Simulation summary

Within DFT-PBE, rock-salt ZnO is found to have a volume of the conventional unit cell (8 atoms) of 80.96 Å³ and a volume per atom of 10.12 Å³.

Within DFT (LDA), In4PAs3 (space group Pmm2) is found to have a volume of the conventional unit cell of 213.6 Å³ and a number of formula units Z of 1.

Within WC, zinc-blende HgSe is found to have a volume of the conventional unit cell of 232.5 Å³, a number of atoms in the cell of 8 and a volume per atom of 29.06 Å³.

TiS2 (space group P-3m1) was studied in optB88-vdW, where its volume of the conventional unit cell (3 atoms) equals 58.56 Å³.

Within DFT-r2SCAN, TaO5P (space group Cmcm) is found to have a volume of the conventional unit cell (28 atoms) of 415.5 Å³ and a volume per atom of 14.84 Å³.

Within DFT-r2SCAN, In3Rh4Mn (space group P4/mmm) is found to have a volume of the conventional unit cell (8 atoms) of 126.9 Å³.

TiNiGe (space group P63mc) was studied in DFT-r2SCAN, where its volume of the conventional unit cell (Z = 2) equals 84.90 Å³.

ScGeSbTe4 (space group R3m) was studied in r²SCAN+rVV10, where its volume of the conventional unit cell (hexagonal axes) equals 632.3 Å³, its number of formula units Z equals 3 and its volume per atom equals 30.11 Å³.

Ta2NaLaO7 (space group I-4m2) was studied in DFT-r2SCAN, where its volume of the conventional unit cell equals 323.0 Å³, its number of atoms in the cell equals 22 and its volume per atom equals 14.68 Å³.

Within r²SCAN+U, triclinic VFeO4 (space group P-1) is found to have a volume of the conventional unit cell of 468.0 Å³, a number of atoms in the cell of 36 and a volume per atom of 13.00 Å³.

Within DFT-r2SCAN, MgCa3O (space group Pm-3m) is found to have a volume of the conventional unit cell of 122.0 Å³, a number of formula units Z of 1 and a volume per atom of 24.39 Å³.

Within DFT-PBEsol, Pb4PdPt (space group P4/mmm) is found to have a volume of the conventional unit cell (Z = 1) of 149.9 Å³.

Within DFT-PBEsol, CdGeO3 (space group C2/c) is found to have a volume of the conventional unit cell (Z = 8) of 520.2 Å³.

RhNaS2 (space group R3m) was studied in HSEsol+SOC, where its volume of the conventional unit cell (hexagonal axes, 12 atoms) equals 209.4 Å³.

Within r²SCAN+rVV10, Pd3Ta2S8 (space group Pbam) is found to have a volume of the conventional unit cell (26 atoms) of 517.9 Å³.

ThCr2Si2-type Ni2BaAs2 was studied in DFT-r2SCAN, where its volume of the conventional unit cell equals 200.6 Å³ and its number of atoms in the cell equals 10.

Ga2CuPt2 (space group P-3m1) was studied in PET-OMat-S (machine-learned potential), where its volume of the conventional unit cell equals 81.61 Å³ and its number of formula units Z equals 1.

Within DFT-HSE06, IrFe7 (space group P4/mmm) is found to have a volume of the conventional unit cell (Z = 1) of 101.9 Å³.

AgRhMo2 (space group Pmmm) was studied in DFT-r2SCAN, where its volume of the conventional unit cell (4 atoms) equals 61.01 Å³.

Ti3C2Al (space group P63/mmc) was studied in DFT-PBEsol, where its volume of the conventional unit cell equals 149.2 Å³ and its number of atoms in the cell equals 12.

Within N12, Al2GaIn3Sb6 (space group Pmm2) is found to have a volume of the conventional unit cell (12 atoms) of 378.7 Å³.

Within DFT-PBEsol, Ga3AlPBi2As (space group Pmm2) is found to have a volume of the conventional unit cell (8 atoms) of 209.5 Å³ and a volume per atom of 26.19 Å³.

Within Stillinger-Weber (force field), CdZn3Se3Te (space group Imm2) is found to have a volume of the conventional unit cell of 813.4 Å³ and a number of formula units Z of 4.

Al2AsSb (space group P-4m2) was studied in DFT-r2SCAN, where its volume of the conventional unit cell (4 atoms) equals 104.3 Å³.

Within HSE06+D3(BJ), NaH2N (space group P-42_1m) is found to have a volume of the conventional unit cell of 72.19 Å³, a number of formula units Z of 2 and a volume per atom of 9.024 Å³.

Within DFT-r2SCAN, LiPbF3 (space group P4mm) is found to have a volume of the conventional unit cell (5 atoms) of 61.25 Å³.

Cd2SiO4 (space group Fddd) was studied in r²SCAN+D3(BJ)-ATM, where its volume of the conventional unit cell (56 atoms) equals 695.1 Å³.

Within DFT (LDA), TiTe2 (space group Pa-3) (remark: doubtful) is found to have a volume of the conventional unit cell of 297.7 Å³ and a number of formula units Z of 4.

Y3B4F2 (space group Immm) was studied in DFT-r2SCAN, where its volume of the conventional unit cell equals 234.9 Å³ and its number of atoms in the cell equals 18.

InErTe2 (space group R-3m) was studied in DFT-r2SCAN, where its volume of the conventional unit cell (hexagonal axes, 12 atoms) equals 402.2 Å³.

Within DFT-HSE06, Na2HgSiS3Se (space group Cm) is found to have a volume of the conventional unit cell of 379.6 Å³ and a number of atoms in the cell of 16.

AlGa2InIrCa (space group Pmma) was studied in DFT-PBEsol, where its volume of the conventional unit cell (Z = 2) equals 228.5 Å³.